Compound	Space group	Case	Method	Remark	Result
Ag2CdSiTeSe3	Cm	holes	HSE06+SOC	-	Seebeck coefficient at 900 K (doping 1e+18 per cm³) 710 μV/K; Seebeck coefficient at 900 K (doping 1e+19 per cm³) 517 μV/K; Seebeck coefficient at 900 K (doping 1e+20 per cm³) 319 μV/K; Seebeck coefficient at 900 K (doping 1e+21 per cm³) 126 μV/K
orthorhombic LaI3 (lanthanum iodide)	Cmcm, orthorhombic	p-type conduction	HSE06+SOC	-	Seebeck coefficient at 900 K (doping 1e+18 per cm³) 608 μV/K; Seebeck coefficient at 900 K (doping 1e+19 per cm³) 411 μV/K; Seebeck coefficient at 900 K (doping 1e+20 per cm³) 223 μV/K; Seebeck coefficient at 900 K (doping 1e+21 per cm³) 85 μV/K
rhombohedral Bi2GeTe4	R-3m, rhombohedral	conduction-band electrons	r2SCAN+SOC	The undoped crystal's own electrons and holes change the coefficient by 10 μV/K or more up to 10¹⁸ per cm³ at 300 K, up to 10¹⁹ at 600 K and up to 10²⁰ at 900 K, and the second set's often at heavier doping and lower temperature too. Those values, of which some even have their sign reversed, hang on the gap, and on giving electrons and holes the same relaxation time. r2SCAN usually makes a gap too narrow. HSE06 gives these bands a gap of 0.07 eV	Seebeck coefficient at 900 K (doping 1e+18 per cm³) 61 μV/K; Seebeck coefficient at 900 K (doping 1e+19 per cm³) 39 μV/K; Seebeck coefficient at 900 K (doping 1e+20 per cm³) -103 μV/K
tetragonal TiSn2O6	P42/mnm, tetragonal	conduction-band electrons	HSE06+SOC	-	Seebeck coefficient at 900 K (doping 1e+18 per cm³) -665 μV/K; Seebeck coefficient at 900 K (doping 1e+19 per cm³) -467 μV/K; Seebeck coefficient at 900 K (doping 1e+20 per cm³) -275 μV/K; Seebeck coefficient at 900 K (doping 1e+21 per cm³) -124 μV/K
pyrostilpnite (silver thioantimonite)	-	p-type conduction	r2SCAN+SOC	-	Seebeck coefficient at 900 K (doping 1e+18 per cm³) 760 μV/K; Seebeck coefficient at 900 K (doping 1e+19 per cm³) 562 μV/K; Seebeck coefficient at 900 K (doping 1e+20 per cm³) 364 μV/K; Seebeck coefficient at 900 K (doping 1e+21 per cm³) 169 μV/K
orthorhombic distrontium silicide	-	conduction-band electrons	HSE06+SOC	-	Seebeck coefficient at 900 K (doping 1e+18 per cm³) -438 μV/K; Seebeck coefficient at 900 K (doping 1e+19 per cm³) -330 μV/K; Seebeck coefficient at 900 K (doping 1e+20 per cm³) -174 μV/K; Seebeck coefficient at 900 K (doping 1e+21 per cm³) -106 μV/K
baylissite (K2Mg(CO3)2·4H2O)	-	conduction-band electrons	r2SCAN+SOC	-	Seebeck coefficient at 900 K (doping 1e+18 per cm³) -569 μV/K; Seebeck coefficient at 900 K (doping 1e+19 per cm³) -371 μV/K; Seebeck coefficient at 900 K (doping 1e+20 per cm³) -183 μV/K
Sr3Al2Ge2	Immm	holes	r2SCAN+SOC	The undoped crystal's own electrons and holes change the coefficient by 10 μV/K or more up to 10²¹ per cm³ at 300 K, up to 10²¹ at 600 K and up to 10²¹ at 900 K, and the second set's often at heavier doping and lower temperature too. Those values, of which some even have their sign reversed, hang on the overlap, and on giving electrons and holes the same relaxation time. r2SCAN can close a real gap. HSE06 gives these bands no gap	Seebeck coefficient at 900 K (doping 1e+18 per cm³) -8 μV/K; Seebeck coefficient at 900 K (doping 1e+19 per cm³) -8 μV/K; Seebeck coefficient at 900 K (doping 1e+20 per cm³) -9 μV/K; Seebeck coefficient at 900 K (doping 1e+21 per cm³) -13 μV/K
AlB2-type zirconium diboride	-	p-type conduction	r2SCAN+SOC	The undoped crystal's own electrons and holes change the coefficient by 10 μV/K or more up to 10²¹ per cm³ at 300 K, up to 10²¹ at 600 K and up to 10²¹ at 900 K, and the second set's often at heavier doping and lower temperature too. Those values, of which some even have their sign reversed, hang on the overlap, and on giving electrons and holes the same relaxation time. r2SCAN can close a real gap. HSE06 gives these bands no gap	Seebeck coefficient at 900 K (doping 1e+18 per cm³) -33 μV/K; Seebeck coefficient at 900 K (doping 1e+19 per cm³) -33 μV/K; Seebeck coefficient at 900 K (doping 1e+20 per cm³) -33 μV/K; Seebeck coefficient at 900 K (doping 1e+21 per cm³) -33 μV/K
rhombohedral Ca3(AsO4)2 (calcium arsenate)	R-3m, rhombohedral	p-type conduction	HSE06+SOC	-	Seebeck coefficient at 900 K (doping 1e+18 per cm³) 860 μV/K; Seebeck coefficient at 900 K (doping 1e+19 per cm³) 662 μV/K; Seebeck coefficient at 900 K (doping 1e+20 per cm³) 464 μV/K; Seebeck coefficient at 900 K (doping 1e+21 per cm³) 268 μV/K
LiGaBr4	P21/c	electrons	HSE06+SOC	-	Seebeck coefficient at 900 K (doping 1e+18 per cm³) -576 μV/K; Seebeck coefficient at 900 K (doping 1e+19 per cm³) -379 μV/K; Seebeck coefficient at 900 K (doping 1e+20 per cm³) -197 μV/K; Seebeck coefficient at 900 K (doping 1e+21 per cm³) -83 μV/K
wurtzite-derived Mg2SbN3	-	p-type conduction	HSE06+SOC	-	Seebeck coefficient at 900 K (doping 1e+18 per cm³) 758 μV/K; Seebeck coefficient at 900 K (doping 1e+19 per cm³) 560 μV/K; Seebeck coefficient at 900 K (doping 1e+20 per cm³) 365 μV/K; Seebeck coefficient at 900 K (doping 1e+21 per cm³) 195 μV/K
monoclinic Ag2HgGeS4	Pc, monoclinic	conduction-band electrons	r2SCAN+SOC	The undoped crystal's own electrons and holes change the coefficient by 10 μV/K or more up to 10¹⁸ per cm³ at 900 K, and the second set's often at heavier doping and lower temperature too. Those values hang on the gap, and on giving electrons and holes the same relaxation time. r2SCAN usually makes a gap too narrow. HSE06 gives these bands a gap of 1.54 eV	Seebeck coefficient at 900 K (doping 1e+18 per cm³) -384 μV/K; Seebeck coefficient at 900 K (doping 1e+19 per cm³) -208 μV/K; Seebeck coefficient at 900 K (doping 1e+20 per cm³) -78 μV/K
anti-Ruddlesden-Popper Ba4Sb2O	I4/mmm, tetragonal	conduction-band electrons	r2SCAN+SOC	The undoped crystal's own electrons and holes change the coefficient by 10 μV/K or more up to 10¹⁸ per cm³ at 900 K, and the second set's often at heavier doping and lower temperature too. Those values hang on the gap, and on giving electrons and holes the same relaxation time. r2SCAN usually makes a gap too narrow. HSE06 gives these bands a gap of 0.95 eV	Seebeck coefficient at 900 K (doping 1e+18 per cm³) -423 μV/K; Seebeck coefficient at 900 K (doping 1e+19 per cm³) -297 μV/K; Seebeck coefficient at 900 K (doping 1e+20 per cm³) -136 μV/K
monoclinic LiH3As2O7	C2/m, monoclinic	conduction-band electrons	r2SCAN+SOC	-	Seebeck coefficient at 900 K (doping 1e+18 per cm³) -561 μV/K; Seebeck coefficient at 900 K (doping 1e+19 per cm³) -364 μV/K; Seebeck coefficient at 900 K (doping 1e+20 per cm³) -179 μV/K
tetragonal CuAlCl4 (copper(I) tetrachloroaluminate)	P-42c, tetragonal	p-type conduction	r2SCAN+SOC	The holes are so heavy that they may hop rather than move in bands, which the calculation assumes	Seebeck coefficient at 900 K (doping 1e+18 per cm³) 866 μV/K; Seebeck coefficient at 900 K (doping 1e+19 per cm³) 668 μV/K; Seebeck coefficient at 900 K (doping 1e+20 per cm³) 470 μV/K; Seebeck coefficient at 900 K (doping 1e+21 per cm³) 273 μV/K
monoclinic Ba2SnSbP	P21/m, monoclinic	p-type conduction	r2SCAN+SOC	The undoped crystal's own electrons and holes change the coefficient by 10 μV/K or more up to 10¹⁹ per cm³ at 300 K, up to 10²⁰ at 600 K and up to 10²⁰ at 900 K, and the second set's often at heavier doping and lower temperature too. Those values, of which some even have their sign reversed, hang on the gap, and on giving electrons and holes the same relaxation time. r2SCAN usually makes a gap too narrow. HSE06 gives these bands a gap of 0.23 eV	Seebeck coefficient at 900 K (doping 1e+18 per cm³) -84 μV/K; Seebeck coefficient at 900 K (doping 1e+19 per cm³) -68 μV/K; Seebeck coefficient at 900 K (doping 1e+20 per cm³) 90 μV/K; Seebeck coefficient at 900 K (doping 1e+21 per cm³) 55 μV/K
NaCl-type thulium phosphide	-	conduction-band electrons	r2SCAN+SOC	The undoped crystal's own electrons and holes change the coefficient by 10 μV/K or more up to 10²⁰ per cm³ at 300 K, up to 10²¹ at 600 K and up to 10²¹ at 900 K, and the second set's often at heavier doping and lower temperature too. Those values hang on the overlap, and on giving electrons and holes the same relaxation time. r2SCAN can close a real gap. In the DFT code and without spin-orbit coupling, HSE06 gives these bands no gap	Seebeck coefficient at 900 K (doping 1e+18 per cm³) -13 μV/K; Seebeck coefficient at 900 K (doping 1e+19 per cm³) -14 μV/K; Seebeck coefficient at 900 K (doping 1e+20 per cm³) -17 μV/K; Seebeck coefficient at 900 K (doping 1e+21 per cm³) -35 μV/K
trigonal CaPtTeO6	P312, trigonal	conduction-band electrons	HSE06+SOC	-	Seebeck coefficient at 900 K (doping 1e+18 per cm³) -793 μV/K; Seebeck coefficient at 900 K (doping 1e+19 per cm³) -595 μV/K; Seebeck coefficient at 900 K (doping 1e+20 per cm³) -398 μV/K; Seebeck coefficient at 900 K (doping 1e+21 per cm³) -206 μV/K
hexagonal LaTiGe3	P63/mmc, hexagonal	conduction-band electrons	HSE06+SOC	-	Seebeck coefficient at 900 K (doping 1e+18 per cm³) -16 μV/K; Seebeck coefficient at 900 K (doping 1e+19 per cm³) -16 μV/K; Seebeck coefficient at 900 K (doping 1e+20 per cm³) -16 μV/K; Seebeck coefficient at 900 K (doping 1e+21 per cm³) -19 μV/K
triclinic BaH2SiP4O14	P-1, triclinic	conduction-band electrons	HSE06+SOC	-	Seebeck coefficient at 900 K (doping 1e+18 per cm³) -557 μV/K; Seebeck coefficient at 900 K (doping 1e+19 per cm³) -360 μV/K; Seebeck coefficient at 900 K (doping 1e+20 per cm³) -174 μV/K
CuAu-I Ga0.5Al0.5As	-	p-type conduction	HSE06+SOC	-	Seebeck coefficient at 900 K (doping 1e+18 per cm³) 649 μV/K; Seebeck coefficient at 900 K (doping 1e+19 per cm³) 451 μV/K; Seebeck coefficient at 900 K (doping 1e+20 per cm³) 263 μV/K; Seebeck coefficient at 900 K (doping 1e+21 per cm³) 116 μV/K
rhombohedral Ca4NiO6	R-3c, rhombohedral	conduction-band electrons	r2SCAN+U+SOC	-	Seebeck coefficient at 900 K (doping 1e+18 per cm³) -833 μV/K; Seebeck coefficient at 900 K (doping 1e+19 per cm³) -634 μV/K; Seebeck coefficient at 900 K (doping 1e+20 per cm³) -436 μV/K; Seebeck coefficient at 900 K (doping 1e+21 per cm³) -240 μV/K
orthorhombic Sr4RhTaO8	Cmmm, orthorhombic	p-type conduction	r2SCAN+SOC	-	Seebeck coefficient at 900 K (doping 1e+18 per cm³) 784 μV/K; Seebeck coefficient at 900 K (doping 1e+19 per cm³) 586 μV/K; Seebeck coefficient at 900 K (doping 1e+20 per cm³) 388 μV/K; Seebeck coefficient at 900 K (doping 1e+21 per cm³) 193 μV/K